{"formula": "PuCoBC", "sg": "P4/nmm", "xc": "r2SCAN meta-GGA", "energy above hull [meV/atom]": 16, "cohesive energy [eV/atom]": 5.79, "states at Fermi level [per eV per atom]": 0.70, "unenhanced Sommerfeld coefficient [mJ/(mol K²)]": 6.56, "density [g/cm³]": 11.42, "formation energy with spin-orbit coupling [eV/atom]": -0.385}
{"formula": "Pt5HgP", "sg": "P4/mmm", "xc": "a learned potential, quasi-harmonic to first order, at constant pressure, on a structure that the potential relaxed and DFT didn't", "heat capacity at constant pressure at 300 K by a learned potential [J/(mol K)]": 170.8}
{"formula": "Ni2 S1 Se2", "sg": "R-3m", "case": "at 1.5 GPa", "xc": "PBEsol+DMFT", "electronic heat capacity coefficient γ [mJ/(mol K²)]": 8.695}
{"formula": "I6 Mo1 Tl2", "sg": "R-3", "xc": "r2SCAN+U+rVV10", "energy above hull [meV/atom]": 51, "states at Fermi level [per eV per atom]": 0.69, "unenhanced Sommerfeld coefficient [mJ/(mol K²)]": 14.67, "density [g/cm³]": 6.15, "formation energy with spin-orbit coupling [eV/atom]": -0.458}
{"formula": "Al1 Mo1 V2", "sg": "Immm", "xc": "PBEsol+DMFT", "electronic heat capacity coefficient γ [mJ/(mol K²)]": 20.184}
{"formula": "Co1 Mo1 P1", "sg": "Pnma", "xc": "r2SCAN meta-GGA", "energy above hull [meV/atom]": 0.0, "cohesive energy [eV/atom]": 5.14, "states at Fermi level [per eV per atom]": 0.36, "unenhanced Sommerfeld coefficient [mJ/(mol K²)]": 2.52, "density [g/cm³]": 8.61}
{"formula": "Z-phase NbCrN", "xc": "PBEsol+DMFT", "electronic heat capacity coefficient γ [mJ/(mol K²)]": 3.213}
{"formula": "Ir1 Si2 Y2", "sg": "P4/mbm", "xc": "r2SCAN meta-GGA", "energy above hull [meV/atom]": 33, "cohesive energy [eV/atom]": 5.95, "states at Fermi level [per eV per atom]": 0.49, "unenhanced Sommerfeld coefficient [mJ/(mol K²)]": 5.70, "density [g/cm³]": 7.49, "formation energy with spin-orbit coupling [eV/atom]": -1.008}
{"formula": "Sc8Ti", "sg": "I4/mmm", "xc": "r2SCAN meta-GGA", "energy above hull [meV/atom]": 104, "cohesive energy [eV/atom]": 4.00, "states at Fermi level [per eV per atom]": 1.05, "unenhanced Sommerfeld coefficient [mJ/(mol K²)]": 22.23, "density [g/cm³]": 3.10}
{"formula": "B1 C3 Sc3", "sg": "P4/mmm", "xc": "r2SCAN meta-GGA", "energy above hull [meV/atom]": 0.0, "cohesive energy [eV/atom]": 6.55, "states at Fermi level [per eV per atom]": 0.28, "unenhanced Sommerfeld coefficient [mJ/(mol K²)]": 4.62, "density [g/cm³]": 3.50}
{"formula": "Ga1 In1 Mg1 Sc1", "sg": "Pmmm", "xc": "r2SCAN meta-GGA", "energy above hull [meV/atom]": 23, "cohesive energy [eV/atom]": 3.19, "states at Fermi level [per eV per atom]": 0.30, "unenhanced Sommerfeld coefficient [mJ/(mol K²)]": 2.84, "density [g/cm³]": 5.29}
{"formula": "Bi4 In2 S9", "sg": "P-3c1", "xc": "r2SCAN+rVV10", "isochoric heat capacity (50 K) [J/(mol K)]": 136, "isochoric heat capacity (100 K) [J/(mol K)]": 249, "isochoric heat capacity (200 K) [J/(mol K)]": 330, "isochoric heat capacity (298 K) [J/(mol K)]": 352, "isochoric heat capacity (600 K) [J/(mol K)]": 369, "isochoric heat capacity (1000 K) [J/(mol K)]": 372}
{"formula": "Ni5SnP", "sg": "P4/mmm", "xc": "PBEsol+DMFT", "electronic heat capacity coefficient γ [mJ/(mol K²)]": 14.749}
{"formula": "Y2Sb", "sg": "P4/nmm", "xc": "r2SCAN+rVV10", "energy above hull [meV/atom]": 6, "cohesive energy [eV/atom]": 4.81, "states at Fermi level [per eV per atom]": 0.62, "unenhanced Sommerfeld coefficient [mJ/(mol K²)]": 4.35, "density [g/cm³]": 5.91, "formation energy with spin-orbit coupling [eV/atom]": -0.987}
{"formula": "Ga2 La3 Si2", "sg": "C2/m", "xc": "r2SCAN meta-GGA", "energy above hull [meV/atom]": 48, "cohesive energy [eV/atom]": 4.59, "states at Fermi level [per eV per atom]": 0.42, "unenhanced Sommerfeld coefficient [mJ/(mol K²)]": 6.93, "density [g/cm³]": 5.86}
{"formula": "La2(SeO3)3 (lanthanum selenite)", "sg": "Pnma", "xc": "r2SCAN meta-GGA", "isochoric heat capacity (50 K) [J/(mol K)]": 67, "isochoric heat capacity (100 K) [J/(mol K)]": 144, "isochoric heat capacity (200 K) [J/(mol K)]": 227, "isochoric heat capacity (298 K) [J/(mol K)]": 272, "isochoric heat capacity (600 K) [J/(mol K)]": 323, "isochoric heat capacity (1000 K) [J/(mol K)]": 339}
{"formula": "Ca2 Ir1 Pt3 Si4", "sg": "P-4m2", "xc": "r2SCAN meta-GGA", "energy above hull [meV/atom]": 0.0, "cohesive energy [eV/atom]": 5.72, "states at Fermi level [per eV per atom]": 0.29, "unenhanced Sommerfeld coefficient [mJ/(mol K²)]": 6.8, "density [g/cm³]": 9.46, "formation energy with spin-orbit coupling [eV/atom]": -1.011}
{"formula": "matteuccite (NaHSO4·H2O)", "xc": "r2SCAN meta-GGA", "vibrational entropy (50 K) [J/(mol K)]": 17, "vibrational entropy (100 K) [J/(mol K)]": 52, "vibrational entropy (200 K) [J/(mol K)]": 114, "vibrational entropy (298 K) [J/(mol K)]": 164, "vibrational entropy (600 K) [J/(mol K)]": 279, "vibrational entropy (1000 K) [J/(mol K)]": 382, "observed": "standard entropy 155 J/(mol K) for NaHSO4(H2O) (298.15 K)"}
{"formula": "Sc2 Se1", "sg": "P63/mmc", "xc": "r2SCAN meta-GGA", "energy above hull [meV/atom]": 68, "cohesive energy [eV/atom]": 4.68, "states at Fermi level [per eV per atom]": 0.72, "unenhanced Sommerfeld coefficient [mJ/(mol K²)]": 5.07, "density [g/cm³]": 4.14}
{"formula": "Fe3F8·2H2O", "sg": "P-1", "xc": "r2SCAN+U", "isochoric heat capacity (50 K) [J/(mol K)]": 54, "isochoric heat capacity (100 K) [J/(mol K)]": 143, "isochoric heat capacity (200 K) [J/(mol K)]": 252, "isochoric heat capacity (298 K) [J/(mol K)]": 304, "isochoric heat capacity (600 K) [J/(mol K)]": 359, "isochoric heat capacity (1000 K) [J/(mol K)]": 382}
{"formula": "churchite-type YPO4·2H2O", "xc": "r2SCAN+rVV10", "isochoric heat capacity (50 K) [J/(mol K)]": 22, "isochoric heat capacity (100 K) [J/(mol K)]": 65, "isochoric heat capacity (200 K) [J/(mol K)]": 125, "isochoric heat capacity (298 K) [J/(mol K)]": 164, "isochoric heat capacity (600 K) [J/(mol K)]": 223, "isochoric heat capacity (1000 K) [J/(mol K)]": 253}
{"formula": "Ni1 Rh1 Sc1 Sn1", "sg": "F-43m", "xc": "r2SCAN meta-GGA", "energy above hull [meV/atom]": 52, "cohesive energy [eV/atom]": 5.04, "states at Fermi level [per eV per atom]": 0.49, "unenhanced Sommerfeld coefficient [mJ/(mol K²)]": 4.64, "density [g/cm³]": 8.53, "formation energy with spin-orbit coupling [eV/atom]": -0.691}
{"formula": "As2 Eu1 Ru2", "sg": "I4/mmm", "xc": "r2SCAN meta-GGA", "vibrational entropy (50 K) [J/(mol K)]": 22.0, "vibrational entropy (100 K) [J/(mol K)]": 62.5, "vibrational entropy (200 K) [J/(mol K)]": 129.0, "vibrational entropy (298 K) [J/(mol K)]": 174.5, "vibrational entropy (600 K) [J/(mol K)]": 258.5, "vibrational entropy (1000 K) [J/(mol K)]": 321.5}
{"formula": "Mg1 O6 V1 Y2", "sg": "P21/c", "xc": "r2SCAN+U", "vibrational entropy (50 K) [J/(mol K)]": 7, "vibrational entropy (100 K) [J/(mol K)]": 35, "vibrational entropy (200 K) [J/(mol K)]": 109, "vibrational entropy (298 K) [J/(mol K)]": 177, "vibrational entropy (600 K) [J/(mol K)]": 327, "vibrational entropy (1000 K) [J/(mol K)]": 449}
{"formula": "Al0.78P0.22O1.72 glass", "xc": "r2SCAN+rVV10", "remark": "a learned potential made the glass", "vibrational entropy at 300 K [k_B per atom]": 1.62, "zero-point energy [meV/atom]": 96.7}
{"formula": "Fe3 Mn1 Si4", "sg": "R3", "xc": "PBEsol+DMFT", "electronic heat capacity coefficient γ [mJ/(mol K²)]": 26.968}
{"formula": "Hf3 N4 V1", "sg": "P-6m2", "xc": "PBEsol+DMFT", "electronic heat capacity coefficient γ [mJ/(mol K²)]": 15.920}
{"formula": "V1 W1", "sg": "Pm-3m", "xc": "PBEsol+DMFT", "electronic heat capacity coefficient γ [mJ/(mol K²)]": 4.652}
{"formula": "Si0.63Mg0.37OxNy glass (N/(N+O) = 0.3)", "xc": "r2SCAN+rVV10", "remark": "a learned potential made the glass", "vibrational entropy at 300 K [k_B per atom]": 1.62, "zero-point energy [meV/atom]": 96.7}
{"formula": "PrGa2", "sg": "P6/mmm", "xc": "r2SCAN meta-GGA", "energy above hull [meV/atom]": 0.0, "states at Fermi level [per eV per atom]": 0.41, "unenhanced Sommerfeld coefficient [mJ/(mol K²)]": 2.91, "density [g/cm³]": 6.77}
{"formula": "Co1 Ni3 Si4 Y2", "sg": "P-4m2", "xc": "PBEsol+DMFT", "electronic heat capacity coefficient γ [mJ/(mol K²)]": 20.26}
{"formula": "La6Mg23S", "sg": "Fm-3m", "xc": "r2SCAN meta-GGA", "energy above hull [meV/atom]": 0.0, "cohesive energy [eV/atom]": 2.48, "states at Fermi level [per eV per atom]": 0.72, "unenhanced Sommerfeld coefficient [mJ/(mol K²)]": 51.0, "density [g/cm³]": 3.04}